First-principles data

## BiInCl4 [#15]
r2SCAN+rVV10 results
hull distance: 142 meV per atom
cohesive energy: 2.85 eV atom⁻¹
ρ: 3.85 g/cm³
energy of formation including the spin-orbit interaction: -1.032 eV atom⁻¹

## YSbS3 [#11]
r2SCAN + spin-orbit coupling results
remark: The undoped crystal's own electrons and holes change the coefficient by 10 μV/K or more up to 10¹⁸ per cm³ at 900 K, and the second set's often at heavier doping and lower temperature too. Those values hang on the gap, and on giving electrons and holes the same relaxation time. r2SCAN usually makes a gap too narrow. HSE06 gives these bands a gap of 1.36 eV
electrical conductivity per relaxation time σ/τ of the undoped material in its most conductive direction at 600 K: 0.00097 ×10¹⁸ per Ω m s
electrical conductivity per relaxation time σ/τ of the undoped material in its most conductive direction at 900 K: 0.047 ×10¹⁸ per Ω m s
second-highest principal conductivity over scattering time at 600 K without doping: 0.00036 ×10¹⁸ per Ω m s
second-highest principal conductivity over scattering time at 900 K without doping: 0.012 ×10¹⁸ per Ω m s
relaxation-time-normalized conductivity at 600 K (undoped, third-highest principal value): 0.00021 ×10¹⁸ per Ω m s
relaxation-time-normalized conductivity at 900 K (undoped, third-highest principal value): 0.0079 ×10¹⁸ per Ω m s

## LaLuAl2O6 [R32]
DFT (r2SCAN) results
cell volume per atom: 10 A^3/atom

## Sc3InAlN5 [R3m], at 2 GPa
DFT-PBEsol results
cell volume per atom: 11 A^3/atom

## cadmoselite (cadmium(II) selenide), [11-20] axis strained uniaxially by -0.75%
DD-r2SCANH results
calculated Eg: 1.7 eV
experiment: unstrained CdSe (P63mc): band gap = 1.74 eV (300 K)

## a-Ge37Sb17Te46 (at.%)
hybrid DFT (HSE06) results
remark: a learned potential made the glass
calculated bandgap without tail states: 1.231 eV

## Na2Bi2O2SSe [P4mm], +1.5% uniaxial strain along [001], other dimensions held
OFR2 results
energy difference ΔE with respect to the unstrained lattice: 0.956 meV per atom
applied uniaxial stress (σ > 0 for tension): 1.405 GPa

## LaNiPdSi2 [#119]
DFT (r2SCAN) results
Pd 4d electron count per atom (filled states): 9.2
centre of gravity of the occupied Pd 4d states with respect to the Fermi energy: -3.97 eV
Si 3p electron count per atom (filled states): 3.0
centre of gravity of the occupied Si 3p states with respect to the Fermi energy: -3.24 eV